Simulation summary

We ran r²SCAN on Nb18Si6C5S in C2/m (nonmagnetic calculation) and found that its theoretical electronic band gap is 0.00 eV.

We ran r²SCAN on the 121Sb Mössbauer spectrum of Nb6InSb in Pm-3 and found that its δIS (Sb, rel. to InSb) is 3.18 mm/s and its quadrupolar coupling constant at the Sb nucleus is 0.00 mm/s.

We ran r2SCAN+U on Cr2Zn2O7 in Cm and found that its conduction-band density-of-states effective mass is 3.3 mₑ, its NC (300 K) is 1.5e+20 cm⁻³, its separation between the lowest conduction band and the next one of the same spin is 0.05 eV, its energy of the opposite-spin conduction band minimum above the CBM is 0.19 eV, its effective mass of holes is 2.5 mₑ and its mdh* is 2.0 mₑ.

When TaSn2S2 in P63/mmc is calculated with r2SCAN+rVV10, the principal EFG component Vzz at the Ta site is -11.7 ×10²¹ V/m², the (Vxx − Vyy)/Vzz at the Ta site is 0.00, the magnitude of the Ta quadrupole coupling constant is 898 MHz, the frequency of the uppermost Ta NQR line is 192 MHz, the principal EFG component Vzz at the S site is -1.71 ×10²¹ V/m² and the (Vxx − Vyy)/Vzz at the S site is 0.00.

We ran r2SCAN + SOC on Tl3AcAs2O6 in P-3m1 and found that its bandgap (r2SCAN, SOC included) is 2.75 eV.

We ran r2SCAN + SOC on Fr2GeF6 in P-3m1 and found that its valence-band spin-splitting energy is 0.00 meV, its valence-band spin-splitting coefficient α is 0.00 eV Å, its conduction-electron spin splitting is 0.00 meV and its spin-splitting coefficient αCB is 0.00 eV Å.

We ran HSE06 on holes in ErPdSb in F-43m and found that its S at carrier concentration 1e+18 cm⁻³ and T = 900 K is 97 μV/K, its S at carrier concentration 1e+19 cm⁻³ and T = 900 K is 200 μV/K and its S at carrier concentration 1e+20 cm⁻³ and T = 900 K is 170 μV/K.

When Nb2CuLiO6 in R3 is calculated with r2SCAN shifted to the HSE06 gap, the n⊥c (λ = 589 nm) is 2.79 and the refractive index for 589 nm light polarised parallel to the c-axis is 2.55.

When InUBr6 in R-3 is calculated with r2SCAN+U, the average electron effective mass is 13.00 mₑ.

When ZnBe5 in F-43m is calculated with MACE-MPA-0 (machine-learned potential), the lowest zone-center optical phonon frequency (negative if imaginary) is 248.9 1/cm.

When TaRu5Si4 in P4/mmm is calculated with r²SCAN, the cell volume per atom is 13.0 A^3/atom.

We ran r²SCAN on Os2ThSi2 in I4/mmm and found that its mean atoms-in-molecules (AIM) basin volume for Th is 20.4 Å^3, its mean atoms-in-molecules (AIM) basin volume for Os is 21.0 Å^3 and its mean atoms-in-molecules (AIM) basin volume for Si is 12.4 Å^3.

When CaRuF6 in R-3 is calculated with r²SCAN, the magnetization M is 0.25 Bohr magnetons per atom.

We ran r²SCAN on TaScGe in I4/mmm and found that its mean atoms-in-molecules (AIM) basin volume for Sc is 12.0 Å^3, its mean atoms-in-molecules (AIM) basin volume for Ta is 17.9 Å^3 and its mean atoms-in-molecules (AIM) basin volume for Ge is 26.8 Å^3.

We ran r²SCAN on Au6MgY in C2/m and found that its (ρλ)_max (worst transport axis) is 15.1 ×10⁻¹⁶ Ω m².

When ZnTiS3O12 in R3c is calculated with r²SCAN, the ab-plane effective electron mass is 5.2 mₑ and the electron effective mass along the c axis is 4.7 mₑ.

We ran r2SCAN+rVV10 on TiO2(112) [I41/amd] deposited on cubic PbTiO3(100) and found that its separation work is 1.54 J/m^2, its shortest distance across the interface is 1.85 Å and its interface dipole potential step ΔV is 1.41 eV.

We ran r2SCAN+rVV10 on Pt2CoRb2Se4 in C2/m and found that its n(Se 4p) per atom summed over filled states is 4.6 and its mean energy of the filled selenium 4p states measured from the valence band edge is -3.69 eV.

When NpSr2NaTe4 in P2/m is calculated with r2SCAN+rVV10, the enthalpy of formation is -1.66 eV per atom.

We ran r²SCAN on InAu6Sc in C2/m and found that its stiffness matrix element C44 is 37.5 GPa, its stiffness matrix element C55 is 22.7 GPa, its stiffness matrix element C66 is 37.3 GPa, its stiffness matrix element C15 is -12.3 GPa, its stiffness matrix element C25 is -3.2 GPa and its stiffness matrix element C35 is 6.1 GPa.

We ran r2SCAN+rVV10 on the (111) surface of Co2ZnGa4Ge in Cmm2 (no spin) (remark: perhaps lowered by a distortion) and found that its surface energy σ is 1.33 J/m^2.

We ran r²SCAN on ZnTi3CN in P-3m1 and found that its B0 is 164 GPa.

When a Cl dopant on an O site next to an Y dopant on an Al site in α-Al2O3 is calculated with PBE0 (remark: the host may rearrange around Cl_O–Y_Al(-1); the host may rearrange around Cl_O(-1)), the Eb for Cl_O[-1] + Y_Al[0] ⇌ (Cl_O–Y_Al)[-1] (energy cost of separating the pair) is 0.24 eV.

We ran r2SCAN+rVV10 on MgLi2B4C4 in C2/c and found that its enthalpy of formation is -0.34 eV per atom.

When PuPbLi2Se4 in P2/m is calculated with r²SCAN, the effective mass of electrons at an angle of 6° to the crystallographic a axis is 11 mₑ, the electron effective mass at 6° from c* is 11 mₑ and the electron effective mass along the b axis is 19 mₑ.

We ran r²SCAN on MnFe4B2P in I4/mcm and found that its Mn 3d partial density of states at the Fermi level per eV per Mn atom is 0.48, its Fe 3d partial density of states at the Fermi level per eV per Fe atom is 0.82, its B 2p partial density of states at the Fermi level per eV per B atom is 0.20 and its P 3p partial density of states at the Fermi level per eV per P atom is 0.16.

We ran r2SCAN, from the optical spectrum on AgPdAl2O4 in R-3m and found that its ħω_p (Drude) is 2.78 eV.

When Ibam SiSe2(110) on Pm-3m LaAlO3(110) is calculated with r2SCAN+rVV10, the separation work is 0.339 J/m^2, the shortest distance across the interface is 3.02 Å and the interface dipole potential step ΔV is -0.502 eV.

When Ti5YHfSc in Amm2 is calculated with r²SCAN, the density is 5.635 g/cm3, the average nearest-neighbor distance ⟨dNN⟩ is 2.949 Å, the a-axis length is 4.806 Å, the lattice parameter b is 6.272 Å, the c-axis lattice parameter is 10.79 Å and the avg. NN distance at the Y site (12 neighbors) is 3.101 Å.

When valence-band holes in cubic V2ZrO7 in Pa-3 is calculated with HSE06 + SOC (remark: The holes are so heavy that they may hop rather than move in bands, which the calculation assumes), the S at carrier concentration 1e+18 cm⁻³ and T = 300 K is 774 μV/K, the S at carrier concentration 1e+19 cm⁻³ and T = 300 K is 576 μV/K, the S at carrier concentration 1e+20 cm⁻³ and T = 300 K is 377 μV/K and the S at carrier concentration 1e+21 cm⁻³ and T = 300 K is 177 μV/K.

When Sc2B3C in Pmm2 is calculated with r²SCAN, the real dielectric function ε1(633 nm) is 6.1 and the imaginary permittivity ε″ at 633 nm is 10.

When valence-band holes in BiCd2O6As in Cmc21 is calculated with r2SCAN + SOC (remark: The holes are so heavy that they may hop rather than move in bands, which the calculation assumes), the S at carrier concentration 1e+18 cm⁻³ and T = 900 K is 847 μV/K, the S at carrier concentration 1e+19 cm⁻³ and T = 900 K is 649 μV/K, the S at carrier concentration 1e+20 cm⁻³ and T = 900 K is 450 μV/K and the S at carrier concentration 1e+21 cm⁻³ and T = 900 K is 248 μV/K.